{"formula": "HgCl·H2O", "sg": "C2", "xc": "r²SCAN+D4", "unit cell volume (Z = 4) [Å³]": 331.0, "volume per atom [Å³]": 16.55}
{"formula": "HgS", "sg": "Cmc2_1", "xc": "Stillinger-Weber (force field)", "unit cell volume [Å³]": 201.0, "number of formula units Z": 4}
{"formula": "Sn4SeS5", "sg": "Pm", "xc": "LDA", "unit cell volume [Å³]": 221.0, "number of atoms in the cell": 10, "volume per atom [Å³]": 22.10}
{"formula": "TiRh2Ni", "sg": "P4/mmm", "xc": "r2SCAN", "unit cell volume [Å³]": 52.54, "number of atoms in the cell": 4}